r2SCAN+rVV10 gives tetragonal PdY5Te4 [I4/m, no. 87] (remark: metallic, and in good metals electrons carry most of the heat) a Pugh's ratio B/G of 1.96, a longitudinal sound velocity of 4.03 km/s, a vt of 2.22 km/s, an average sound velocity of 2.48 km/s, a ΘD of 242 K and a minimum lattice thermal conductivity κ_min of 0.51 W/m·K.

DFT (r2SCAN) gives tetragonal AlAg4La5 [P4/mmm, no. 123] (remark: metallic, and in good metals electrons carry most of the heat) a Pugh's ratio B/G of 2.67, a longitudinal sound velocity of 3.42 km/s, a vt of 1.71 km/s, an average sound velocity of 1.92 km/s, a ΘD of 189 K and a minimum lattice thermal conductivity κ_min of 0.42 W/m·K.

DFT (r2SCAN) predicts that Y8BSe3S4 [R-3m] (remark: metallic, and in good metals electrons carry most of the heat) has a Pugh's ratio B/G of 1.58, a longitudinal sound velocity of 5.61 km/s, a vt of 3.29 km/s, an average sound velocity of 3.65 km/s, a ΘD of 386 K and a minimum lattice thermal conductivity κ_min of 0.86 W/m·K.

DFT (r2SCAN) predicts that orthorhombic Pt2Pd3Co3 [Cmmm, no. 65] (remark: metallic, and in good metals electrons carry most of the heat) has a Pugh's ratio B/G of 2.43, a longitudinal sound velocity of 4.85 km/s, a vt of 2.50 km/s, an average sound velocity of 2.80 km/s, a ΘD of 347 K and a minimum lattice thermal conductivity κ_min of 0.95 W/m·K.

DFT (r2SCAN) predicts that antiperovskite InLa3C (remark: metallic, and in good metals electrons carry most of the heat) has a Pugh's ratio B/G of 1.51, a longitudinal sound velocity of 4.22 km/s, a vt of 2.50 km/s, an average sound velocity of 2.77 km/s, a ΘD of 269 K and a minimum lattice thermal conductivity κ_min of 0.54 W/m·K.

DFT (r2SCAN) gives cubic Ag4MgLa [F-43m, no. 216] (remark: metallic, and in good metals electrons carry most of the heat) a Pugh's ratio B/G of 2.66, a longitudinal sound velocity of 3.85 km/s, a vt of 1.93 km/s, an average sound velocity of 2.16 km/s, a ΘD of 232 K and a minimum lattice thermal conductivity κ_min of 0.56 W/m·K.

DFT (r2SCAN) gives tetragonal SnAu2Ca3 [P4/mmm, no. 123] (remark: metallic, and in good metals electrons carry most of the heat) a Pugh's ratio B/G of 1.97, a longitudinal sound velocity of 3.51 km/s, a vt of 1.93 km/s, an average sound velocity of 2.15 km/s, a ΘD of 219 K and a minimum lattice thermal conductivity κ_min of 0.48 W/m·K.

DFT (r2SCAN) predicts that rhombohedral Al8Y3La [R3m, no. 160] (remark: metallic, and in good metals electrons carry most of the heat) has a Pugh's ratio B/G of 1.34, a longitudinal sound velocity of 6.22 km/s, a vt of 3.81 km/s, an average sound velocity of 4.21 km/s, a ΘD of 456 K and a minimum lattice thermal conductivity κ_min of 1.0 W/m·K.

DFT (r2SCAN) predicts that tetragonal Ga2AuPdBa [P4/nmm, no. 129] (remark: metallic, and in good metals electrons carry most of the heat) has a Pugh's ratio B/G of 3.19, a longitudinal sound velocity of 3.35 km/s, a vt of 1.58 km/s, an average sound velocity of 1.78 km/s, a ΘD of 189 K and a minimum lattice thermal conductivity κ_min of 0.46 W/m·K.

DFT (r2SCAN) gives orthorhombic Nb7Ta2Ti3 [Immm, no. 71] (remark: metallic, and in good metals electrons carry most of the heat) a Pugh's ratio B/G of 4.46, a longitudinal sound velocity of 4.81 km/s, a vt of 2.00 km/s, an average sound velocity of 2.26 km/s, a ΘD of 258 K and a minimum lattice thermal conductivity κ_min of 0.72 W/m·K.

r2SCAN+rVV10 predicts that tetragonal AuNdSb2 [P4/nmm, no. 129] (remark: metallic, and in good metals electrons carry most of the heat) has a Pugh's ratio B/G of 2.41, a longitudinal sound velocity of 3.55 km/s, a vt of 1.84 km/s, an average sound velocity of 2.05 km/s, a ΘD of 209 K and a minimum lattice thermal conductivity κ_min of 0.47 W/m·K.

r2SCAN+rVV10 gives cubic Cr2InTe4 [Fd-3m, no. 227] (remark: metallic, and in good metals electrons carry most of the heat) a Pugh's ratio B/G of 3.18, a longitudinal sound velocity of 3.54 km/s, a vt of 1.67 km/s, an average sound velocity of 1.87 km/s, a ΘD of 182 K and a minimum lattice thermal conductivity κ_min of 0.41 W/m·K.